DFT results

When Rh2PtCoAl4 (space group R-3m) is calculated with DFT (r2SCAN), the cell volume per atom is 13 Å³/atom. When trigonal barium strontium antimonide (Ba2SrSb2) (space group P-3m1, #164) is calculated with DFT-LDA, the cell volume per atom is 40 Å³/atom. We ran DFT (r2SCAN) on monoclinic Zr8AgAuIn2 intermetallic (space group C2/m, #12) (under biaxial strain of +1% in the (001) plane) and found that its cell volume per atom is 22 Å³/atom. When La3PdN (space group P2/m) is calculated with r²SCAN+rVV10, the cell volume per atom is 25 Å³/atom. We ran DFT (r2SCAN) on Sn2Ge3Se2Te2S (space group Cm) and found that its cell volume per atom is 27 Å³/atom. We ran DFT (r2SCAN) on Fe3Ga2Al6 (space group P-1) and found that its cell volume per atom is 14 Å³/atom. We ran rVV10 on triclinic YBrClI (space group P-1, #2) (under uniaxial strain of +0.5% in the [010] direction) and found that its cell volume per atom is 31 Å³/atom. When orthorhombic hafnium aluminum nitride (Hf3AlN) (space group Cmcm, #63) is calculated with DFT (r2SCAN), the cell volume per atom is 17 Å³/atom.